DFT results

Within r2SCAN+rVV10, Co4 Ga1 Sn3 [Pmmm] (remark: another spin order may be lower) is found to have a magnetic moment of 3.40 μB/formula unit. Br6 In1 Li2 Sc1 [P-3] was studied in r2SCAN+rVV10, where its magnetic moment equals 0.00 μB/formula unit. C1 Hf6 N5 [C2/m] was studied in r²SCAN, where its magnetic moment equals 0.00 μB per formula unit. Within r²SCAN, Ag1 La1 Mn2 O9 Sr3 [P321] is found to have a net magnetic moment of 0.00 μB per formula unit. Al17 Ga3 Mo4 [R32] was studied in r²SCAN, where its net moment equals 0.00 μB/formula unit. Within r²SCAN, B1 Co2 Ir1 [Pnma] is found to have a net moment per formula unit of 3.57 μB. CoC4N2H4Cl2 [Cmmm] was studied in rVV10 (remark: other calculations of this phase find no net moment), where its magnetic moment equals 1.00 μB/formula unit. Al1 Cl6 Co1 Rb1 [C2] was studied in r2SCAN+U+rVV10, where its net magnetic moment equals 0.00 μB/formula unit. F6 K1 Rb1 U1 [P-31c] was studied in r2SCAN+U, where its total magnetic moment equals 2.00 μB per formula unit. Ca7 Cu1 O32 Zn24 [P1] was studied in B3LYP (remark: the magnetic order is undecided), where its total magnetic moment equals 1.00 μB/formula unit. Within r²SCAN, Al2 Mo1 Nb1 Ti4 [I4/mmm] is found to have a magnetic moment per formula unit of 0.00 μB. Within vdW-DF-cx, Pt3 Rb2 Sn1 Te6 [R-3m] is found to have a total spin moment per formula unit of 0.00 μB.